Computed values

Calculations on Ir8Cu (110) in I4/mmm (thickness t = 11.4 Å) with BLYP yield an electronic DOS in a window of about ±0.2 eV centered on the Fermi energy of 1.321 states/eV per atom. With DFT-PBEsol, we obtain for AlB2-type hafnium diboride (uniaxial [11-20] strain of +1.5%) an electronic DOS in a window of about ±0.2 eV centered on the Fermi energy of 0.097 states/eV per atom, a strain energy E_s of 3.875 meV atom⁻¹ and a uniaxial tensile stress (negative in compression) of 8.482 GPa. With BEEF-vdW, we obtain for TaCu3 in Fm-3m an electronic DOS in a window of about ±0.2 eV centered on the Fermi energy of 0.375 states/eV per atom and an average electron speed at the Fermi level of 4.410 10⁵ m/s. Calculations on Fe2NiSi in F-43m with optB88-vdW yield an electronic DOS in a window of about ±0.2 eV centered on the Fermi energy of 0.982 states/eV per atom, an average electron speed at the Fermi level of 2.784 10⁵ m/s, a spin polarization P close to the Fermi level of -50.39 % and a maximum atom-resolved spin moment of 2.510 Bohr magnetons.